Calculated properties

When C20H10N4O4 (space group Cmce) is calculated with r2SCAN+rVV10, the electron effective mass along the c axis is 3.0 m_e and the effective electron mass in the b direction is 3.7 m_e. When a RuTaO5(120) slab (space group Pbam) is calculated with r2SCAN meta-GGA (remark: may be polar), the E_surf is 0.90 J/m^2. When BaCu2F8 (space group I-4) is calculated with r2SCAN meta-GGA, the elastic stiffness C11 is 41.4 GPa, the elastic stiffness C12 is 27.9 GPa, the elastic stiffness C13 is 23.2 GPa, the elastic stiffness C33 is 33.2 GPa, the elastic stiffness C44 is 10.5 GPa and the elastic stiffness C66 is 12.8 GPa. When SnTe2 (space group P63mc) is calculated with v2-sregTM, the average DOS within approximately ±0.2 eV of the Fermi level is 0.346 states/eV per atom. When Gd2Ir3Ge5 (space group Ibam) is calculated with r2SCAN meta-GGA, the NN Ir–Ge separation is 2.38 Å and the NN Gd–Ge separation is 2.97 Å. We ran r2SCAN meta-GGA on Sc2SnP (space group R-3m) (remark: metallic, and in good metals electrons carry most of the heat) and found that its κe at room temperature (Wiedemann–Franz, PBEsol) is 23 W/m-K, its ratio of bulk modulus to shear modulus is 1.86, its longitudinal sound velocity vL is 5.49 km/s, its sound velocity vT (shear mode) is 3.07 km/s, its average speed of sound is 3.42 km/s, its Debye temperature (ΘD) is 365 K and its lower limit of lattice thermal conductivity is 0.83 W/m-K. We ran r2SCAN+rVV10 on monolayer WSi2N4/Bi(01-12) and found that its Wad (unrelaxed) is 0.294 J/m^2, its contact work function is 4.186 eV and its vacuum level with the sheet relative to that without it is -0.304 eV. We ran r2SCAN+rVV10 on Cs5SiAs3 (space group Pnma) and found that its distance to the convex hull is 0.0 meV/atom, its atomisation energy per atom is 2.62 eV per atom and its ρ is 4.47 g/cm3. When sodalite-type Ca4Al6WO16 (space group I-43m) is calculated with BLYP, the compression modulus is 80 GPa. When Ca4Al6WO16 (sodalite type) is measured, the bulk modulus is 59 GPa. We ran r2SCAN meta-GGA on the (001) surface of CuMg2GaS4 (space group I-42m) (ending in half a plane of CuGa over 2 S, from the bulk band edges) and found that its surface IP is 5.63 eV. We ran r2SCAN meta-GGA on In5Sb (space group P-62m) and found that its 450 nm reflectance is 88 %, its 550 nm reflectance is 88 %, its 633 nm reflectance is 88 % and its 650 nm reflectance is 87 %. We ran r2SCAN+rVV10 shifted to the HSE06 gap on Ba2ScInTe5 (space group Cmc21) and found that its refractive index na at 589 nm is 3.60, its RI at 589 nm (along b) is 3.14 and its refractive index at 589 nm for light polarized along c is 3.41.